Simulation summary

Crystal & Symmetry & Case & Functional & Remark & Result & measured \\
\hline
aluminum phosphate & I$\bar{4}$2m & - & r²SCAN & - & compression modulus 50 GPa & AlPO4 (phase not stated): bulk modulus = 36 GPa \\
Cu2CdGeSe2S2 & Fmm2 & - & r²SCAN & - & vibrational free energy at 50 K 31 meV per atom; vibrational free energy at 100 K 26 meV per atom; vibrational free energy at 200 K 5 meV per atom; vibrational free energy at 298 K -27 meV per atom; vibrational free energy at 600 K -167 meV per atom; vibrational free energy at 1000 K -412 meV per atom & - \\
F-43m AlP(110) on I41/a CaMoO4(001) & - & - & r2SCAN+rVV10 & - & ideal work of separation (W$_{sep}$) 0.957 J/m²; shortest interatomic distance across the interface 1.84 Å; interface dipole potential 0.835 eV & - \\
cesium tetraiodoferrate(III) & P2$_{1}$/c & - & r2SCAN+U+rVV10 & - & VB1–VB2 splitting in the spin channel of the VBM 0.00 eV & - \\
BiRuSe & P2$_{1}$/c & vacant selenium site & r2SCAN with HSE06 band edges & - & charge-state transition level (−/2−) referenced to the VBM 0.66 eV; charge-state transition level (−/2−) under the CBM 0.28 eV & - \\
Hf2Co3InSn & R3m & - & r²SCAN & - & largest atomic magnetic moment 1.24 Bohr magnetons; spontaneous magnetization 0.00 T; magnitude of the spin polarization at the Fermi level 0.00 % & - \\
Cu2MnGaSe4 & I-42m & - & HSE06 & - & maximum site-projected spin moment 4.309 Bohr magnetons & - \\
Al$_{3}$Cd in contact with a-Al$_{2}$O$_{3}$ & - & - & r2SCAN with HSE06 band edges & a learned potential made the glass; doubtful & p-type SBH 4.76 eV & - \\
BaSrBiAlO$_{6}$ & F$\bar{4}$3m & - & r²SCAN & - & theoretical band-gap energy 0.6 eV & - \\
Ni$_{4}$InGe$_{3}$ & Im$\bar{3}$m & - & PBEsol+DMFT & - & maximum long-time d-shell magnetic moment in the paramagnetic phase 0.049 Bohr magnetons; instantaneous d-shell moment (maximum over sites) 0.951 Bohr magnetons; quasiparticle mass enhancement 1.194 & - \\
Cu$_{2}$ZnSiTe$_{2}$Se$_{2}$ & Fmm2 & - & HSE06 + spin-orbit coupling & - & undoped Seebeck coefficient α at 600 K (scattering rate ∝ DOS) -549 μV K⁻¹; undoped Seebeck coefficient α at 900 K (scattering rate ∝ DOS) -426 μV K⁻¹ & - \\
MnCoAl$_{12}$ & Amm2 & - & r²SCAN & - & unscreened plasma frequency 2.46 eV; RMS Fermi velocity 3.60 ×10⁵ m/s; ρλ 33.4 ×10⁻¹⁶ Ω m²; ω$_{p}$,min 1.58 eV; max. plasma freq. 3.26 eV; ρ$_{0λ}$ along the best axis 21.0 ×10⁻¹⁶ Ω m² & - \\